Calculated properties

When RbCr2HfO8 [C2/m] is calculated with r²SCAN+U, the transport spin polarisation is 100 %.